DFT results

- rhombohedral LiScSn2O6 (No. 146), under uniaxial strain of +2.4% in the [0001] direction: HSE06 lowest zone-center optical phonon frequency (negative if imaginary) 151.0 cm^-1
- wurtzite CdS (P63mc), -2.25% uniaxial strain along [1-100]: PBEsol lowest zone-center optical phonon frequency (negative if imaginary) 40.55 cm^-1
- GaIn4N5 (I-4m2): PBEsol lowest zone-center optical phonon frequency (negative if imaginary) 78.94 cm^-1
- trigonal Al2Tl2SSe3 (No. 156): PBEsol lowest zone-center optical phonon frequency (negative if imaginary) 31.35 cm^-1
- HfAu3S4 (P-43m): HISS lowest zone-center optical phonon frequency (negative if imaginary) -32.77 cm^-1
- cubic Cs2RbPF6 (No. 225): PET-MAD-S 1.6 (machine-learned potential) lowest zone-center optical phonon frequency (negative if imaginary) -164.5 cm^-1
- AgSn (P21/m): HSE06 lowest zone-center optical phonon frequency (negative if imaginary) 31.60 cm^-1
- La2S3 (P-3m1): r²SCAN lowest zone-center optical phonon frequency (negative if imaginary) 77.32 cm^-1, mean electronic dielectric constant ε∞ 6.207, static refractive index n(0) averaged over directions 2.491, optical anisotropy Δn (ne − no) -0.038 [measured: La2S3 (phase not stated): refractive index = 2.85 (at 589 nm, only one index listed); La2S3 (γ, Th3P4-defect structure, I-43d): electronic permittivity = 7]
- tetragonal WNi4 (No. 139), lattice fixed to that of WRh4: r²SCAN lowest zone-center optical phonon frequency (negative if imaginary) 62.44 cm^-1
- monoclinic Ag2Ga2STe3 (No. 5), under an applied pressure of 1.5 GPa: PET-MAD-S 1.6 (machine-learned potential) lowest zone-center optical phonon frequency (negative if imaginary) 24.99 cm^-1
- monoclinic CsRbPb2STe2 (No. 8), [001]–[010] shear strain: +1.8%: r²SCAN lowest zone-center optical phonon frequency (negative if imaginary) 19.91 cm^-1, mean electronic dielectric constant ε∞ 6.102, static refractive index n(0) averaged over directions 2.470
- cubic trichromium silicide (No. 223): PBEsol lowest zone-center optical phonon frequency (negative if imaginary) 218.2 cm^-1
- rhombohedral Pb3Cd2S5 (No. 166): PET-OMAD-S (machine-learned potential) lowest zone-center optical phonon frequency (negative if imaginary) 34.49 cm^-1
- tetragonal CdSnSb2 (No. 122), biaxially strained by +2.4% in the (100) plane, cell otherwise fixed: r²SCAN lowest zone-center optical phonon frequency (negative if imaginary) 38.93 cm^-1
- monoclinic MnNi2Co3 (No. 12): PBEsol lowest zone-center optical phonon frequency (negative if imaginary) 172.2 cm^-1
- L12 Pt3In (No. 221), [111] axis strained by +2.25%, remaining dimensions unchanged: PBEsol lowest zone-center optical phonon frequency (negative if imaginary) 92.58 cm^-1